Calculated properties

Calculations on Y6ZnSe2S3 in C2/m with r²SCAN yield a shear modulus G of 50.3 GPa, a Young modulus of 125 GPa, a ν of 0.24, a crystal density of 5.18 g/cm^3, a hydrostatic bulk modulus of 80.3 GPa and a universal elastic anisotropy index of 0.90.

With r²SCAN, we obtain for tetragonal SnWTi₂ in P4/mmm a shear modulus G of 66.3 GPa, a Young modulus of 174 GPa, a ν of 0.32, a crystal density of 9.60 g/cm^3, a hydrostatic bulk modulus of 157 GPa and a universal elastic anisotropy index of 0.34.

Calculations on orthorhombic AlCo₂Zr₂ in Immm with r²SCAN yield a shear modulus G of 50.2 GPa, a Young modulus of 135 GPa, a ν of 0.34, a crystal density of 6.84 g/cm^3, a hydrostatic bulk modulus of 140 GPa and a universal elastic anisotropy index of 1.1.

With r²SCAN, we obtain for BaPd5Ga2 in Immm a shear modulus G of 39.6 GPa, a Young modulus of 105 GPa, a ν of 0.32, a crystal density of 9.06 g/cm^3, a hydrostatic bulk modulus of 98.9 GPa and a universal elastic anisotropy index of 0.31.